{"formula": "Co2FeAl(100)/CsBr(100) interface", "xc": "r2SCAN+rVV10", "remark": "this method failed a lab check: work of separation", "work of separation [J/m²]": 0.52}
{"formula": "Au4 In1 Sb2 Sn1", "sg": "I4/mmm", "xc": "r2SCAN", "electrons per atom (filled shells, Au 5d)": 9.6, "band centre from the Fermi level (filled shells, Au 5d) [eV]": -4.83, "electrons per atom (filled shells, In 5s)": 1.6, "band centre from the Fermi level (filled shells, In 5s) [eV]": -5.07, "electrons per atom (filled shells, In 5p)": 1.8, "band centre from the Fermi level (filled shells, In 5p) [eV]": -3.80}